DFT results

DFT-r2SCAN gives AlGa2Zr2 (#12) a bulk modulus of 120 GPa.